Calculated properties

AlGa3N3As in Cm, No. 8 was studied in HSE06 hybrid DFT, where its cell volume V equals 218.1 Å³ and its number of formula units Z equals 2.
Within DFT-LDA, HfTiZr2O8 in P-42m, No. 111 is found to have a cell volume V (12 atoms) of 125.7 Å³ and a volume per atom of 10.48 Å³.